Crystal  Space group  System  Theory  Remark  Result
Si3GeO8  R-3  -  MS2  -  mean atomic volume 7.7 Å3/atom
Sr$_2$LaTa$_3$O$_{11}$  Immm  -  r2SCAN  has imaginary modes  largest imaginary phonon frequency -104 cm^-1; high-frequency edge of the phonon DOS 920 cm^-1
Cs$_2$TaNbO$_6$  R3m  -  PBEsol  -  min. optical phonon freq. at Γ (imag. as negative) 115.6 cm^-1; average ε$_∞$ 5.102; orientationally averaged refractive index in the long-wavelength limit 2.259; birefringence Δn (n$_e$ − n$_o$) -0.153
Zr$_3$Bi  I-4  -  r2SCAN  -  DOS at the Fermi level 0.59 per eV per atom
Pd$_3$InSn$_2$  Cmcm  -  PET-OMAD-S (machine-learned potential)  -  bulk modulus K 109 GPa
Rh$_2$PtSn$_4$  C2/m  -  r2SCAN  -  colour parameter L* 78; redness (a*) 0.00; CIE b* 6; chroma C* 6
V5Cr  Cmmm  -  r2SCAN  -  site-projected magnetic moment of Cr -1.15 μ_B
Cu2AuSi  Pmmm  -  r2SCAN  -  real part of the relative permittivity at 633 nm -15; absorptive part ε$_2$ of the complex permittivity for 633 nm light 16
MgZn$_7$  Fm-3m  -  r2SCAN  -  G-modulus 14.7 GPa; Young modulus 41.5 GPa; negative ratio of transverse to axial strain 0.41; calculated density 6.65 g/cm^3; bulk modulus 75.6 GPa; universal anisotropy index A^U 1.5
InGa$_2$Al$_2$P$_5$  I-4m2  -3% biaxial strain in the (001) plane  PBEsol  -  computed smallest direct gap 1.314 eV
RhP2  Pnnm  -  r2SCAN  -  colour parameter L* 71; redness (a*) -1; CIE b* 0.00; chroma C* 1
C10H12As2O8S2  P-1  -  AK13  doubtful  average electron effective mass 2.86 m₀
Ti$_3$O$_3$N$_2$  Cmcm  -  r2SCAN  without LO-TO splitting  maximum zone-center phonon frequency (no LO-TO splitting) 742 cm^-1
Ho$_2$Cu(SO$_4$)$_2$(TeO$_3$)$_2$  P-1  -  r²SCAN shifted to the HSE06 gap  -  index of refraction at 589 nm for light polarized 34° from the c-axis 1.74; refractive index for 589 nm light polarised at an angle of 55° to the b-axis 1.81; n(589 nm) at 7° from the a axis 1.83
PaTaMn$_2$H$_6$  R-3m  -  HSE06  -  maximum absolute local magnetic moment on Pa (atomic-sphere integration) 0.85 μ_B; maximum absolute local magnetic moment on Mn (atomic-sphere integration) 0.64 μ_B; maximum absolute local magnetic moment on Ta (atomic-sphere integration) 0.11 μ_B
melt-quenched amorphous zinc indium oxide (In/(Zn+In) = 0.21)  -  -  r²SCAN+rVV10  a learned potential made the glass  mass density (ρ) 5.929 g/cm^3; Young modulus 93.810 GPa; average cation coordination number 4.378; bond length averaged over all bonds 2.025 Å; formation energy relative to the pure elements -1.578 eV per atom
Cr2IrAu5  I4/mmm  -  MACE-MPA-0 (machine-learned potential)  -  bulk modulus K 158 GPa
C$_6$H$_{16}$Al$_2$Cl$_4$N$_2$  P-1  -1% uniaxial strain along [010]  HSE06+D3  -  cell length a 6.765 Å; b 7.253 Å; lattice constant c 8.138 Å; calculated density 1.515 g/cm^3; mean NN distance 1.310 Å; shortest Cl–neighbor distance in the first coordination shell 2.112 Å
Sb2TeSe2  R-3m  -  r²SCAN+rVV10  -  antimony electric field gradient (V$_{zz}$) -0.008 ×10²¹ V/m²; EFG asymmetry parameter η at the Sb site 0.00; absolute value of the nuclear quadrupole coupling constant of antimony 0.104 MHz; highest ν$_{NQR}$(Sb) 0.031 MHz; tellurium electric field gradient (V$_{zz}$) 18.7 ×10²¹ V/m²; EFG asymmetry parameter η at the Te site 0.00
Na$_3$Sc$_2$AlSb$_3$H$_3$  R3  -  HSE06  doubtful: the cell is unstable against strain in DFT  elastic stiffness c44 13.69 GPa; polycrystalline Poisson's ratio ν (Hill average) 0.387
YScZr$_2$P$_4$  P2/m  -  r2SCAN  -  DOS at the Fermi level 0.40 per eV per atom
Y$_2$MnCrO$_6$  P2$_1$/c  -  r²SCAN+U  -  average electron effective mass 3.80 m₀
Ni$_2$FeS$_4$  Fd-3m  -  r2SCAN  -  colour parameter L* 76; redness (a*) -4; CIE b* 6; chroma C* 7
beta-Cu2HgI4  I-42m  -  r²SCAN and r²SCAN+rVV10  -  highest linear electro-optical (Pockels) coefficient 14.5 pm/V; largest EO figure of merit n³r 239 pm/V; max. EO figure of merit n³r/ε$_r$ (ε$_r$ parallel to the field) 26.2 pm/V